Computed values

Compound, Symmetry, Case, Method, Result
Fe4RhZr5, #123, -, r²SCAN, Re εr at 633 nm wavelength 1.7; ε2 at 633 nm 19
La2NpRb3Te6, #12, -, r2SCAN+rVV10, fully spin-polarised energy range at the top of the valence band 0.67 eV; width of the fully spin-polarized energy window above the CBM 0.13 eV
Ba3O7Ti2, #42, electrons in the conduction band, r2SCAN + SOC, Seebeck coefficient at 600 K and a carrier concentration of 1e+18 cm⁻³ -672 μV/K; Seebeck coefficient at 600 K and a carrier concentration of 1e+19 cm⁻³ -474 μV/K; Seebeck coefficient at 600 K and a carrier concentration of 1e+20 cm⁻³ -277 μV/K; Seebeck coefficient at 600 K and a carrier concentration of 1e+21 cm⁻³ -89 μV/K
C14H14Cl2FeN3O3, #2, -, r2SCAN+rVV10 shifted to the HSE06 gap, RI at 589 nm (vibration direction 45° from a) 1.62; refractive index at 589 nm in a direction 27° from the b axis 1.87; refractive index at 589 nm at 24° to the c axis 1.92
AlPdTh, #189, -, r²SCAN, ε2 at 3 eV excluding the intraband (Drude) term 11; ε2 at 5 eV excluding the intraband (Drude) term 8.7
AuCl4K5, #12, -, rev-vdW-DF2, ρ 2.78 g/cc; formation energy ΔEcp relative to the most competing phases 24 meV/atom
Nb5O8Sr, #83, "Ta_Nb defect (4-fold site), 1 in 10", r2SCAN+SOC, substitutional energy -0.04 eV
orthorhombic calcium titanium trioxide, #62, -, r²SCAN, C44 114 GPa; C55 112 GPa; C66 127 GPa